Computed values

orthorhombic Ge3Mn2O18Sr6Ti (space group Pmmm) by r²SCAN -> cell volume (30 atoms) 334.2 Å³, volume per atom 11.14 Å³
rhombohedral CrF6Np (space group R-3) by r2SCAN+U -> cell volume (hexagonal axes) 361.2 Å³, number of formula units Z 3
PdFeCo3Ni3 (space group P4mm) by AM05 -> cell volume (8 atoms) 88.22 Å³
Cu2ZnSnS4 (space group I-4) by r²SCAN -> cell volume (Z = 2) 317.2 Å³, volume per atom 19.82 Å³
C15 PuNi2 (space group Fd-3m) by PBEsol -> cell volume 341.1 Å³, number of formula units Z 8, volume per atom 14.21 Å³
tetradymite-type Sb2SeTe2 (space group R-3m) by r2SCAN+D3(BJ) -> cell volume (hexagonal axes, Z = 3) 460.1 Å³
monoclinic AgCu3Pt2 (space group Pm) by RPBE -> cell volume (Z = 1) 88.34 Å³
monoclinic FeNiPd2 (space group P2/m) by EAM (force field) -> cell volume (4 atoms) 53.00 Å³
tetragonal C19Hf26N13Ta4W2 (space group P4/mmm) by r²SCAN -> cell volume 757.1 Å³, number of atoms in the cell 64
rhombohedral OTl2 (space group R-3m) by r2SCAN+D3 -> cell volume (hexagonal axes) 412.7 Å³, number of atoms in the cell 18
CoPdO3 (space group R-3) by MACE-MPA-0 (machine-learned potential) -> cell volume (hexagonal axes) 329.6 Å³, number of atoms in the cell 30
monoclinic Ge2InSbTe5 (space group Cm) by PBE -> cell volume (18 atoms) 587.3 Å³
cubic CuNiPdSn (space group F-43m) by PBEsol -> cell volume 225.3 Å³, number of atoms in the cell 16
tetragonal Ga2HfHg (space group P4/mmm) by LDA -> cell volume 69.11 Å³, number of formula units Z 1, volume per atom 17.28 Å³
SrO (space group Pm-3m) by r²SCAN -> cell volume 29.88 Å³, number of atoms in the cell 2
trigonal Ag2S2Sr (space group P-3m1) by PBEsol -> cell volume 106.4 Å³, number of atoms in the cell 5, volume per atom 21.28 Å³
orthorhombic BNi3 (space group Pnma) by SevenNet-0 (machine-learned potential) -> cell volume 150.6 Å³, number of formula units Z 4
triclinic O2Sr3 (space group P-1) by r²SCAN -> cell volume (80 atoms) 1957 Å³
triclinic GeOP4SeSi3 (space group P1) by MACE-MPA-0 (machine-learned potential) -> cell volume 203.0 Å³, number of formula units Z 1
tetragonal Cu2FeMnS4 (space group I-42m) by r²SCAN -> cell volume 608.3 Å³, number of formula units Z 4
orthorhombic AuGe2Sr (space group Cmcm) by r²SCAN -> cell volume 367.4 Å³, number of atoms in the cell 16
α-BaP2Zn2 by r2SCAN+rVV10 -> cell volume (20 atoms) 417.4 Å³
orthorhombic AgAlZr (space group Imma) by PBEsol -> cell volume 213.4 Å³, number of atoms in the cell 12
orthorhombic AlAuTiZn (space group Pmmm) by PET-OMat-S (machine-learned potential) -> cell volume (Z = 1) 63.71 Å³, volume per atom 15.93 Å³